Simulation summary

With MACE-MPA-0 (machine-learned potential), we obtain for BaAu in Pnma, orthorhombic a unit cell volume (8 atoms) of 276.9 Å³.
With r²SCAN, we obtain for Bi₂SSe₂ in C2/m, monoclinic a volume of the unit cell (Z = 4) of 601.0 Å³.